AuBi2 intermetallic [I4/mmm]; optB86b-vdW; unit cell volume (Z = 2) 156.4 Å³; volume per atom 26.07 Å³
PdBi intermetallic [P63/mmc]; SevenNet-l3i5 (machine-learned potential); unit cell volume 92.97 Å³; number of formula units Z 2
LaSF [P4/nmm]; CHGNet 0.3.0 (machine-learned potential); unit cell volume (6 atoms) 115.1 Å³
Zr6Fe2Au intermetallic [Immm]; r2SCAN; unit cell volume (36 atoms) 715.3 Å³